Calculated properties

With r2SCAN, we obtain for lanarkite (O5Pb2S) an electron effective mass of 0.62 m₀.

With r2SCAN, we obtain for Ra2LuNpO6 in Fm-3m an electron effective mass of 28.00 m₀.